DFT results

ZnH$_2$O$_2$ [P-3m1] / PBEsol+D3(BJ) / electron effective mass 0.36 m_e
mercury zinc sulfide (HgZn$_3$S$_4$) [P3m1], biaxially strained by +1.5% in the (0001) plane, cell otherwise fixed / mBJ / electron effective mass 0.27 m_e
Sn$_3$GeO$_8$ [C2/m] / PBE+rVV10L / electron effective mass 0.17 m_e
antifluorite Rb2Se [Fm-3m], at 1 GPa / PBEsol+D3+SOC / electron effective mass 0.31 m_e
ZnNa$_2$SiSe$_4$ [I-42m] / r2SCAN meta-GGA / electron effective mass 0.43 m_e
half-Heusler SnPdTi / GLLB-SC / electron effective mass 0.70 m_e
rock-salt strontium selenide, uniaxial [001] strain of +1.5% / WC (remark: doubtful) / electron effective mass 0.38 m_e
lead metaniobate [P-31m] / r2SCAN meta-GGA / electron effective mass 1.07 m_e
barium bismuth protactinium oxide (Ba$_2$BiPaO$_6$) [P2$_1$/c] / r2SCAN meta-GGA (remark: or more) / electron effective mass 50.00 m_e
lithium magnesium cadmium antimonide (Li$_3$MgCd$_2$Sb$_3$) [Imm2] / r2SCAN meta-GGA / electron effective mass 0.13 m_e
elpasolite Cs2LiYCl6 [Fm-3m], +1% uniaxial strain along [110] / optB88-vdW / electron effective mass 1.47 m_e
GaAl2BN4 [I-42m], +1.6% biaxial strain in the (100) plane / DFT-LDA / electron effective mass 0.38 m_e
AlSrGeH [P3m1], biaxially strained by +2% in the (0001) plane, cell otherwise fixed / DFT (PBEsol) / electron effective mass 0.22 m_e
zinc-blende BP [F-43m], +1.6% uniaxial strain along [001] / DFT (PBEsol) / electron effective mass 0.31 m_e [measured: unstrained BP (zincblende, F-43m): electron mass = 0.67 m_e (300 K)]
rock-salt MgS [Fm-3m], +2% biaxial strain in the (001) plane, other dimensions held / DFT (PBEsol) / electron effective mass 0.35 m_e
Mn$_3$GeS$_4$ [Pm-3m] / r2SCAN meta-GGA / electron effective mass 0.21 m_e